Calculated properties

At the PBE0 level, a defect pair of an yttrium substitutional on hafnium and a fluorine substitutional on oxygen (Y_{Hf}–F_{O}) in monoclinic HfO2 (remark: at or just beyond a band edge in HSE06) shows a double acceptor level (-2/-1) above E_v of 6.19 eV and a double acceptor level (-2/-1) below E_c of 0.26 eV.
According to HSE06, a manganese substitutional on antimony (Mn_{Sb}) in monoclinic Sb2S3 [C2/m] (4i Wyckoff site with reduced coordinates (0.13, 0, 0.49)) has an acceptor level (-1/0) above E_v of 0.25 eV and an acceptor level (-1/0) below E_c of 1.36 eV.
At the HSE06 level, a bismuth self-interstitial (Bi_{i}) in trigonal Ba-Mg-Bi compound BaMg5Bi4 [P-3m1] shows a donor level (0/+1) above E_v of 0.45 eV, a donor level (0/+1) below E_c of 0.14 eV, an acceptor level (-1/0) above E_v of 0.55 eV and an acceptor level (-1/0) below E_c of 0.04 eV.
According to HSE06, a nitrogen substitutional on selenium (N_{Se}) in orthorhombic rubidium gold selenide (RbAuSe) [Cmcm] has an acceptor level (-1/0) above E_v of 1.81 eV and an acceptor level (-1/0) below E_c of 0.85 eV.
According to r2SCAN+rVV10 with HSE06 band edges, Ag vacancy in Ag2MgSiTe4 [I-42m] has an acceptor level (-1/0) above E_v of 0.07 eV and an acceptor level (-1/0) below E_c of 1.35 eV.
At the r2SCAN+rVV10 with HSE06 band edges level, an oxygen substitutional on selenium (O_{Se}) in orthorhombic Ge4Se9 [Pca2_1] (position 4a, x/a = 0.15, y/b = 0.3, z/c = 0.09) (remark: further charges may be stable) shows a transition level (-2/0) above E_v of 2.21 eV and a transition level (-2/0) below E_c of 0.07 eV.
At the HSE06 level, a bismuth self-interstitial (Bi_{i}) in rhombohedral AgBiSe2 (remark: further charges may be stable) shows a triple donor level (+2/+3) above E_v of 0.72 eV, a triple donor level (+2/+3) below E_c of 0.00 eV, a double donor level (+1/+2) above E_v of 0.72 eV, a double donor level (+1/+2) below E_c of 0.00 eV, a donor level (0/+1) above E_v of 0.72 eV and a donor level (0/+1) below E_c of 0.00 eV.
At the HSE06 level, an oxygen substitutional on nitrogen (O_{N}) in monoclinic C2H9BKN [P2_1/c] shows a donor level (0/+1) above E_v of 2.02 eV, a donor level (0/+1) below E_c of 3.00 eV, an acceptor level (-1/0) above E_v of 3.89 eV and an acceptor level (-1/0) below E_c of 1.13 eV.
At the r2SCAN with HSE06 band edges level, a lead-on-niobium antisite (Pb_{Nb}) in monoclinic Pb2NbO2(SeO3)2Cl [P2_1] (remark: further charges may be stable) shows an acceptor level (-1/0) above E_v of 1.05 eV and an acceptor level (-1/0) below E_c of 2.54 eV.
At the r2SCAN+rVV10 with HSE06 band edges level, the arsenic vacancy (V_{As}) in CaAl2Si2-type BaMg2As2 (remark: further charges may be stable) shows a double donor level (+1/+2) above E_v of 0.43 eV, a double donor level (+1/+2) below E_c of 1.24 eV, a donor level (0/+1) above E_v of 1.64 eV and a donor level (0/+1) below E_c of 0.03 eV.
At the r2SCAN with HSE06 band edges level, a germanium-on-sulfur antisite (Ge_{S}) in tetragonal GeS2 [I-42d] shows a transition level (0/+2) above E_v of 1.20 eV, a transition level (0/+2) below E_c of 2.50 eV, a transition level (-2/0) above E_v of 2.49 eV and a transition level (-2/0) below E_c of 1.21 eV.
According to DD-RSH-CAM, interstitial H in LaBi3Se6 [P21/m] has a transition level (-1/+1) above E_v of 1.20 eV and a transition level (-1/+1) below E_c of 0.39 eV.